Computed values

Q: What does r2SCAN meta-GGA give for Ag2Au5Zn3 (C2/c)?
A: The (ρλ)_max (worst transport axis) is 14.8 ×10⁻¹⁶ Ω m².

Task: estimate the r2SCAN meta-GGA result for La2C2Te (C2/c, No. 15).
Answer: electric field gradient Vzz at La -10.8 ×10²¹ V/m², lanthanum electric field gradient (EFG) asymmetry parameter 0.30, size of the La NMR quadrupolar coupling CQ 53.8 MHz, highest nuclear quadrupole resonance frequency of lanthanum 11.4 MHz, electric field gradient Vzz at C -5.32 ×10²¹ V/m² and carbon electric field gradient (EFG) asymmetry parameter 0.13